Simulation summary

C<sub>18</sub>H<sub>14</sub>Te (space group No. 15) | r2SCAN+rVV10 | m*<sub>h</sub>,∥c 1.7 mₑ | hole effective mass along the b axis 2.7 mₑ